Calculated properties

La3SbO3 [C2/m] by r²SCAN shifted to the HSE06 gap → photon energy hν at the 10 per micron onset of direct absorption 1.80 eV, photovoltaic efficiency limit of a 0.5 μm film from direct optical transitions 27.7 %
Rb4SrCd3F12 [Im-3m] by r²SCAN shifted to the HSE06 gap → photon energy hν at the 10 per micron onset of direct absorption 7.49 eV, direct absorption coefficient at 589 nm 0.00 per μm, photovoltaic efficiency limit of a 0.5 μm film from direct optical transitions 0.0 %
Li4MoBr6F [F-43m] by r²SCAN+U+rVV10 shifted to the HSE06 gap → photon energy hν at the 10 per micron onset of direct absorption 4.38 eV, direct absorption coefficient at 589 nm 0.00 per μm, photovoltaic efficiency limit of a 0.5 μm film from direct optical transitions 0.6 %
cubic double perovskite Sr2MnWO6 [Fm-3m] by r²SCAN+U shifted to the HSE06 gap → photon energy hν at the 10 per micron onset of direct absorption 4.51 eV, direct absorption coefficient at 589 nm 0.00 per μm, photovoltaic efficiency limit of a 0.5 μm film from direct optical transitions 4.4 %
C13H9NO4 [P-1] by r²SCAN+rVV10 shifted to the HSE06 gap → photon energy hν at the 10 per micron onset of direct absorption 1.63 eV, photovoltaic efficiency limit of a 0.5 μm film from direct optical transitions 18.0 %
Sr2N2Cl [C2/c] by r²SCAN shifted to the HSE06 gap → photon energy hν at the 10 per micron onset of direct absorption 1.27 eV, photovoltaic efficiency limit of a 0.5 μm film from direct optical transitions 25.7 %
Zr2AtCl5 [Amm2] by r²SCAN+rVV10 shifted to the HSE06 gap → photon energy hν at the 10 per micron onset of direct absorption 1.02 eV, photovoltaic efficiency limit of a 0.5 μm film from direct optical transitions 25.7 %